Calculated properties

- ZnLaCa (#8): hybrid DFT (HSE06) conventional cell volume 188.7 Å³, number of formula units Z 2, volume per atom 31.45 Å³